Calculated properties

| compound | symmetry | system | theory | remark | maximum power factor divided by relaxation time at room temperature [×10¹⁰ W/(m K² s)] | maximum power factor divided by relaxation time at 600 K [×10¹⁰ W/(m K² s)] | maximum power factor divided by relaxation time at 900 K [×10¹⁰ W/(m K² s)] |
|---|---|---|---|---|---|---|---|
| Ag2HgGeS4 | Pc | holes | r2SCAN + spin-orbit coupling | The undoped crystal's own electrons and holes change the coefficient by 10 μV/K or more up to 10¹⁹ per cm³ at 900 K, and the second set's often at heavier doping and lower temperature too. Those values hang on the gap, and on giving electrons and holes the same relaxation time. r2SCAN usually makes a gap too narrow. HSE06 gives these bands a gap of 1.54 eV | 8.4 | 21 | 31 |
| KPO2F2 | Pnma | holes in the valence band | HSE06 + spin-orbit coupling | The holes are so heavy that they may hop rather than move in bands, which the calculation assumes | 9.4 | 9.2 | 7.4 |